formula; symmetry; system; experiment; method; remark; result
SrCuScSeS2; Cmcm; -; -; HSE06+SOC; -; "thermoelectric power of the undoped crystal parallel to the a axis at 900 K -148 uV/K; Seebeck coefficient Sb of the undoped material at 900 K -686 uV/K; intrinsic Scc(900 K) 451 uV/K"
Sr3Cu; #63; -; -; r²SCAN+rVV10; -; calculated band gap 0.00 eV
PdAu3; #194; lithium replacing palladium, sublattice concentration 1/6; -; PET-OMat-S (machine-learned potential); -; substitution energy -1.15 eV
HfPtCo2Ni2; #115; superlattice with a 2 + 2 repeat; -; GGA-PBEsol; -; "density 13.59 g/cm^3; nearest-neighbor distance averaged over all atoms 2.475 Å; unit-cell parameter a 4.707 Å; c-axis lattice parameter 6.715 Å; average distance d_avg from Ni to the 6 nearest atoms 2.364 Å; average distance d_avg from Co to the 6 nearest atoms 2.356 Å"
ordered Si1.5Ge0.5C; #21; neutral germanium-on-silicon antisite defect (next to 3 C and 1 Ge), 24-atom cell, chemical potentials of the pure elements; -; r²SCAN; doubtful: it includes the strain energy of another functional's geometry; energy of formation 0.75 eV
caesium tetrachlorocuprate; #62; -; bulk modulus 15 GPa; DFT-LDA; -; K0 19 GPa
Ca2In2S5; #164; -; -; r²SCAN+SOC; The undoped crystal's own electrons and holes change the coefficient by 10 μV/K or more up to 10¹⁸ per cm³ at 900 K, and the second set's often at heavier doping and lower temperature too. Those values hang on the gap, and on giving electrons and holes the same relaxation time. r2SCAN usually makes a gap too narrow. HSE06 gives these bands a gap of 1.64 eV; "σa/τ (undoped, 600 K) 0.00012 ×10¹⁸ per Ω m s; σa/τ (undoped, 900 K) 0.0080 ×10¹⁸ per Ω m s; c-axis electrical conductivity per relaxation time σ/τ of the undoped material at 600 K 4e-05 ×10¹⁸ per Ω m s; c-axis electrical conductivity per relaxation time σ/τ of the undoped material at 900 K 0.0020 ×10¹⁸ per Ω m s"
V3Ni9Cu2; #65; -; -; r²SCAN; -; formation energy -0.15 eV/atom
Ni10ZnP3; #164; -; -; r²SCAN; -; g(EF) 0.46 per eV per atom
Ta2NbSe2S4; #8; -; -; r²SCAN+rVV10; -; "absolute value of the nuclear quadrupole coupling constant of niobium 56.8 MHz; position of the highest-frequency peak in the niobium NQR spectrum 9.46 MHz; EFG tensor eigenvalue Vzz for Se -7.15 ×10²¹ V/m²; asymmetry parameter of the electric field gradient at Se 0.05"
Y4PdSn3; Pmm2; -; -; r²SCAN; -; atomic volume 26.5 Å³/atom
Cr3Ru/a-Al2O3 stack; -; -; -; r²SCAN with HSE06 band edges; "a learned potential made the glass; doubtful"; p-type SBH 4.227 eV
NiTiWO6; #163; -; -; r²SCAN+U; -; "Pugh's ductility index (B/G) 1.95; longitudinal wave speed cL 6.37 km s⁻¹; transverse sound velocity 3.52 km s⁻¹; mean sound velocity vm 3.92 km s⁻¹; ΘD 529 K; minimal lattice thermal conductivity (k_min) 1.5 W/m·K"
Pd12AgBi3; #123; -; -; r²SCAN; -; "absorption cross section per unit volume of a small sphere in water from 400 to 700 nm 13 μm²/μm³; absorption cross section per unit volume of a small sphere in water from 700 to 1350 nm 3.1 μm²/μm³"
Ru2O2F3; #15; -; -; r²SCAN; -; "shortest Ru–O bond length 1.94 Å; shortest Ru–F bond length 2.01 Å"
Fe4CoGa; #123; -; -; r²SCAN; -; "Co magnetic moment 1.96 μB; Ga magnetic moment -0.10 μB"
Fe3GaSi2; #191; -; -; r²SCAN; -; formation energy -0.21 eV/atom
NaSc2SbO6; R3; -; -; HSE; -; calculated band gap 5.31 eV
a-(Si0.89Ge0.11)O2; -; -; -; r²SCAN+rVV10; a learned potential made the glass; "dielectric constant (electronic part) 2.20; static dielectric constant 4.04"
Cs2PdSe2; #71; -; -; r²SCAN+rVV10; -; "effective mass of holes in the b direction 0.91 m_0; a-axis hole effective mass 1.1 m_0; effective hole mass along the crystallographic c axis 2.0 m_0"
ErNi2P2; #139; -; -; r²SCAN; -; ρλ product along the least favorable axis 17.7 ×10⁻¹⁶ Ω m²
ordered Mg0.25Zn0.75O; #31; zinc-site vacancy, 2a site (0, 0.83, 0.5), most favorable growth conditions for the defect; -; r²SCAN with HSE06 band edges; -; "formation energy at the VBM for charge state +2 3.92 eV; formation energy at the VBM for charge state -1 5.49 eV; formation energy at the VBM for charge state -2 7.39 eV"
HfZrSn2O8; #6; neutral zirconium-on-tin antisite defect (site 1 of 2), 24-atom cell, chemical potentials of the pure elements; -; GGA-PBEsol; -; energy of formation -5.72 eV
SrIr6SiAs3; #187; -; -; r²SCAN; -; "stiffness matrix element C11 370 GPa; stiffness matrix element C12 148 GPa; stiffness matrix element C13 157 GPa; stiffness matrix element C33 323 GPa"